crystal	symmetry	system	functional	result
monoclinic Y₅InN₆	P2/m	under biaxial strain of +2.4% in the (010) plane	HSE06	longest Y–X distance (X = first-shell neighbor) 2.512 angstrom; ε_⊥ (normal to the (010) plane) -1.156 %
orthorhombic YCu₂BiO₂Se₂	Cmm2	-	r²SCAN	longest Y–X distance (X = first-shell neighbor) 2.279 angstrom